Computed values

formula	symmetry	theory	result
tetragonal FePd2Zn	P4/mmm	DFT-r2SCAN	V_zz(Fe) 3.76 ×10²¹ V/m²; η of the EFG at Fe 0.00; V_zz(Pd) 4.69 ×10²¹ V/m²; η of the EFG at Pd 0.00; magnitude of e²qQ/h at the Pd site 74.9 MHz; highest ν_NQR(Pd) 22.5 MHz
RuH2Cl6	C2/c	r2SCAN+rVV10	V_zz(Ru) 14.8 ×10²¹ V/m²; η of the EFG at Ru 0.30; magnitude of e²qQ/h at the Ru site 165 MHz; highest ν_NQR(Ru) 48.5 MHz; V_zz(H) 2.25 ×10²¹ V/m²; η of the EFG at H 0.02
orthorhombic Sc12Co5Sb	Immm	DFT-r2SCAN	V_zz(Sb) -4.21 ×10²¹ V/m²; η of the EFG at Sb 0.68; magnitude of e²qQ/h at the Sb site 55.3 MHz; highest ν_NQR(Sb) 15.4 MHz
orthorhombic Li4AgCrCl8	Cmmm	r2SCAN+U	V_zz(Cr) 0.188 ×10²¹ V/m²; η of the EFG at Cr 0.66; magnitude of e²qQ/h at the Cr site 0.682 MHz; highest ν_NQR(Cr) 0.365 MHz
monoclinic AgTaO2F2	P21/m	DFT-r2SCAN	V_zz(Ag) -8.14 ×10²¹ V/m²; η of the EFG at Ag 0.19; V_zz(Ta) -7.35 ×10²¹ V/m²; η of the EFG at Ta 0.96; magnitude of e²qQ/h at the Ta site 563 MHz; highest ν_NQR(Ta) 109 MHz
monoclinic Ni2Pt4Cu3	C2/m	DFT-r2SCAN	V_zz(Ni) 3.94 ×10²¹ V/m²; η of the EFG at Ni 0.31; magnitude of e²qQ/h at the Ni site 15.4 MHz; highest ν_NQR(Ni) 7.83 MHz
Fe2Pd9Sb	P4/mmm	DFT-r2SCAN	V_zz(Fe) -0.07 ×10²¹ V/m²; η of the EFG at Fe 0.00; V_zz(Sb) 1.69 ×10²¹ V/m²; η of the EFG at Sb 0.00; magnitude of e²qQ/h at the Sb site 22.2 MHz; highest ν_NQR(Sb) 6.66 MHz
monoclinic ZrTe5	Cm	r2SCAN+rVV10	V_zz(Zr) -3.48 ×10²¹ V/m²; η of the EFG at Zr 0.65; magnitude of e²qQ/h at the Zr site 14.8 MHz; highest ν_NQR(Zr) 4.16 MHz
rhombohedral CdZnAsI	R3m	r2SCAN+rVV10	V_zz(As) 13.5 ×10²¹ V/m²; η of the EFG at As 0.00; magnitude of e²qQ/h at the As site 102 MHz; highest ν_NQR(As) 50.8 MHz; V_zz(I) -0.39 ×10²¹ V/m²; η of the EFG at I 0.02
tetragonal La2Y2Ag	I4/mmm	DFT-r2SCAN	V_zz(La) -0.94 ×10²¹ V/m²; η of the EFG at La 0.00; magnitude of e²qQ/h at the La site 4.67 MHz; highest ν_NQR(La) 1.00 MHz; V_zz(Y) 2.78 ×10²¹ V/m²; η of the EFG at Y 0.00
tetragonal Zr5Fe4Zn	P4/mmm	DFT-r2SCAN	V_zz(Zn) 0.10 ×10²¹ V/m²; η of the EFG at Zn 0.00; magnitude of e²qQ/h at the Zn site 0.290 MHz; highest ν_NQR(Zn) 0.087 MHz
Ti2GaSi3	Amm2	DFT-r2SCAN	V_zz(Ga) -2.01 ×10²¹ V/m²; η of the EFG at Ga 0.15; magnitude of e²qQ/h at the Ga site 8.33 MHz; highest ν_NQR(Ga) 4.18 MHz
rhombohedral Rb4Ac3NpTe8	R-3m	r2SCAN+rVV10	V_zz(Ac) 6.01 ×10²¹ V/m²; η of the EFG at Ac 0.35
rhombohedral CsOsCl6	R-3m	r2SCAN+rVV10	V_zz(Cs) -2.74 ×10²¹ V/m²; η of the EFG at Cs 0.00; magnitude of e²qQ/h at the Cs site 0.227 MHz; highest ν_NQR(Cs) 0.049 MHz; V_zz(Cl) 19.1 ×10²¹ V/m²; η of the EFG at Cl 0.07
orthorhombic CrCoNiRh	Pmmm	DFT-r2SCAN	V_zz(Cr) 1.46 ×10²¹ V/m²; η of the EFG at Cr 0.22; magnitude of e²qQ/h at the Cr site 5.30 MHz; highest ν_NQR(Cr) 2.67 MHz; V_zz(Co) 1.91 ×10²¹ V/m²; η of the EFG at Co 0.32
tetragonal Ti2AgAl	P4/mmm	DFT-r2SCAN	V_zz(Ti) -1.06 ×10²¹ V/m²; η of the EFG at Ti 0.58; magnitude of e²qQ/h at the Ti site 6.35 MHz; highest ν_NQR(Ti) 1.31 MHz; V_zz(Ag) -9.95 ×10²¹ V/m²; η of the EFG at Ag 0.00
Mg3NiPd2Ga3	P-62m	DFT-r2SCAN	V_zz(Ga) -4.38 ×10²¹ V/m²; η of the EFG at Ga 0.43; magnitude of e²qQ/h at the Ga site 18.1 MHz; highest ν_NQR(Ga) 9.33 MHz
rhombohedral Y2Ni15Zn2	R-3m	DFT-r2SCAN	V_zz(Y) 5.09 ×10²¹ V/m²; η of the EFG at Y 0.00; V_zz(Zn) 3.88 ×10²¹ V/m²; η of the EFG at Zn 0.00; magnitude of e²qQ/h at the Zn site 11.4 MHz; highest ν_NQR(Zn) 3.43 MHz
orthorhombic La2Cu2Zn	Cmmm	DFT-r2SCAN	V_zz(La) 4.12 ×10²¹ V/m²; η of the EFG at La 0.35; magnitude of e²qQ/h at the La site 20.5 MHz; highest ν_NQR(La) 4.34 MHz; V_zz(Cu) 5.51 ×10²¹ V/m²; η of the EFG at Cu 0.40
hexagonal Sc6PdTe2	P-62m	DFT-r2SCAN	V_zz(Pd) 14.9 ×10²¹ V/m²; η of the EFG at Pd 0.00; magnitude of e²qQ/h at the Pd site 238 MHz; highest ν_NQR(Pd) 71.3 MHz; V_zz(Te) -8.95 ×10²¹ V/m²; η of the EFG at Te 0.00
hexagonal LaNiCu4	P-6m2	DFT-r2SCAN	V_zz(La) 11.2 ×10²¹ V/m²; η of the EFG at La 0.00; magnitude of e²qQ/h at the La site 56.0 MHz; highest ν_NQR(La) 12.0 MHz; V_zz(Ni) -0.73 ×10²¹ V/m²; η of the EFG at Ni 0.00
orthorhombic GeSi	Pmma	DFT-r2SCAN	V_zz(Ge) 1.70 ×10²¹ V/m²; η of the EFG at Ge 0.93; magnitude of e²qQ/h at the Ge site 8.06 MHz; highest ν_NQR(Ge) 1.24 MHz; V_zz(Si) -0.70 ×10²¹ V/m²; η of the EFG at Si 0.74
MgCu2Al5	Immm	DFT-r2SCAN	V_zz(Mg) 0.61 ×10²¹ V/m²; η of the EFG at Mg 0.67; magnitude of e²qQ/h at the Mg site 2.95 MHz; highest ν_NQR(Mg) 0.825 MHz; V_zz(Cu) 1.84 ×10²¹ V/m²; η of the EFG at Cu 0.94
tetragonal Ti2FePdBi2	I-42d	DFT-r2SCAN	V_zz(Ti) -1.62 ×10²¹ V/m²; η of the EFG at Ti 0.73; magnitude of e²qQ/h at the Ti site 9.67 MHz; highest ν_NQR(Ti) 1.95 MHz; V_zz(Fe) 0.37 ×10²¹ V/m²; η of the EFG at Fe 0.00